With GGA-PBEsol, we obtain for Sn2STe [R-3m] a unit cell volume (hexagonal axes, 12 atoms) of 323.4 Å³.

Calculations on Ru₂PtCuAl₂ intermetallic [Cmmm, No. 65] with r2SCAN+D3(BJ)-ATM+SOC yield a unit cell volume of 158.0 Å³ and a number of atoms in the cell of 12.

With PET-MAD-S 1.6 (machine-learned potential), we obtain for AuCu₃ intermetallic [Pmm2, No. 25] a unit cell volume of 52.81 Å³ and a number of formula units Z of 1.

Calculations on yttrium boride (Y₇B₃) [P6₃mc, No. 186] with r²SCAN yield a unit cell volume of 471.6 Å³ and a number of formula units Z of 2.

Calculations on C14 Laves phase NbFe₂ [P6₃/mmc, No. 194] with MS2 yield a unit cell volume (Z = 4) of 155.3 Å³.

With PET-OMAD-S (machine-learned potential), we obtain for β-cristobalite SiO2 [I-42d] a unit cell volume (Z = 4) of 183.3 Å³ and a volume per atom of 15.28 Å³.

Calculations on Zr4AlCN4 [Imm2] with MACE-MPA-0 (machine-learned potential) yield a unit cell volume of 237.2 Å³ and a number of atoms in the cell of 20.

With r²SCAN, we obtain for Pt₃Rh intermetallic [Pm3̄m, No. 221] a unit cell volume (4 atoms) of 59.58 Å³.

Calculations on KScZr2N4 [R-3m] with GGA-PBEsol yield a unit cell volume (hexagonal axes) of 316.8 Å³, a number of formula units Z of 3 and a volume per atom of 13.20 Å³.

With r2SCAN+D4, we obtain for β-gallium monosulfide [P6₃/mmc, No. 194] a unit cell volume (8 atoms) of 172.6 Å³.

With r2SCAN+rVV10, we obtain for YRu₂NiGa₄ intermetallic [R3̄m, No. 166] a unit cell volume (hexagonal axes) of 376.1 Å³ and a number of formula units Z of 3.

With r²SCAN, we obtain for strontium nickel rhodium carbide (Sr₄NiRh₂C₅) [C2/m, No. 12] a unit cell volume of 446.2 Å³, a number of formula units Z of 2 and a volume per atom of 18.59 Å³.

Calculations on K₂S₂O₇ (potassium pyrosulphate) [C2, No. 5] with r²SCAN yield a unit cell volume of 366.1 Å³ and a number of atoms in the cell of 22.

With GGA-PBEsol, we obtain for Ca₄MgIn₃ intermetallic [R3̄m, No. 166] a unit cell volume (hexagonal axes) of 665.8 Å³ and a number of atoms in the cell of 24.

With r²SCAN, we obtain for tin carbide (Sn₇C) [Amm2, No. 38] a unit cell volume of 479.3 Å³ and a number of formula units Z of 2.

With GGA-PBEsol, we obtain for Sn₄BNS₂ [P3̄m1, No. 164] a unit cell volume of 145.3 Å³ and a number of formula units Z of 1.

Calculations on Ca16Zr15GeO48 [P-1] with r2SCAN0 yield a unit cell volume of 1006 Å³ and a number of formula units Z of 1.

With r²SCAN, we obtain for Ba₂SiP₄ [I4̄2d, No. 122] a unit cell volume of 731.4 Å³ and a number of atoms in the cell of 28.

With r²SCAN, we obtain for Nd₂Ir₂O₇ (neodymium iridate) [Cmc2₁, No. 36] a unit cell volume (Z = 4) of 563.2 Å³.

Calculations on AlB2-type manganese diboride with r²SCAN yield a unit cell volume (3 atoms) of 23.61 Å³ and a volume per atom of 7.870 Å³.

With GGA-PBE, we obtain for lead tin sulfide (Pb₃SnS₄) [Cmmm, No. 65] a unit cell volume of 426.9 Å³ and a number of atoms in the cell of 16.

With GGA-PBEsol, we obtain for Ir4Pt2CoNiSi8 [Cm] a unit cell volume of 441.0 Å³ and a number of formula units Z of 2.

Calculations on niobium cobalt platinum silicide (Nb₃Co₂PtSi₃) [P3m1, No. 156] with r²SCAN yield a unit cell volume of 142.9 Å³ and a number of atoms in the cell of 9.

Calculations on FeCo intermetallic [P6̄m2, No. 187] with GGA-PBEsol yield a unit cell volume of 19.64 Å³ and a number of formula units Z of 1.